Computed values

Compound, Space group, Functional, Direct absorption edge (α = 1 μm⁻¹) [eV], Theoretical absorption onset energy minus bandgap [eV], Direct absorption edge (α = 10 μm⁻¹) [eV], Direct absorption coefficient at 589 nm [per μm], Maximum theoretical PV efficiency for a 0.5-micrometer-thick absorber (direct absorption only) [%]
C14H16CuN8O10, P-1, r2SCAN+rVV10 shifted to the HSE06 gap, 4.72, 1.03, 4.81, 0.00, 0.0
C8H8Br4, P2_1/c, r2SCAN+rVV10 shifted to the HSE06 gap, 4.57, 0.16, 5.09, 0.00, 0.0